DFT results

[r2SCAN] monoclinic Ba8NiAu2Zn [P2/m]: E above hull = 65 meV/atom, cohesive energy Ec = 2.71 eV/atom, electronic DOS g(EF) = 0.81 per eV per atom, bare electronic specific heat coefficient γ = 22.8 mJ/(mol K²), density ρ = 4.63 g/cm3, formation energy with SOC = -0.266 eV/atom
[r2SCAN] trigonal Zr2Rh3Zn [P-3m1]: E above hull = 42 meV/atom, cohesive energy Ec = 5.68 eV/atom, electronic DOS g(EF) = 0.68 per eV per atom, bare electronic specific heat coefficient γ = 9.60 mJ/(mol K²), density ρ = 9.49 g/cm3
[r2SCAN] Ni2Al5 [C2/c]: E above hull = 46 meV/atom, cohesive energy Ec = 4.32 eV/atom, electronic DOS g(EF) = 0.27 per eV per atom, bare electronic specific heat coefficient γ = 4.41 mJ/(mol K²), density ρ = 4.23 g/cm3
[PBEsol] CrB-type NiB: lowest optical phonon frequency at Γ (imaginary shown as negative) = 206.3 cm^-1, orientation-averaged linear thermal expansion coefficient αL(300 K) = 8.490 ×10⁻⁶ K⁻¹, thermodynamic Grüneisen parameter γth at 300 K = 1.810, Cp(300 K) = 37.88 J/(mol K), entropy at 298.15 K = 34.46 J/(mol K); vs measured: heat capacity 34.63 J/(mol K) (298.15 K), standard entropy 30.1 J/(mol K) (298 K)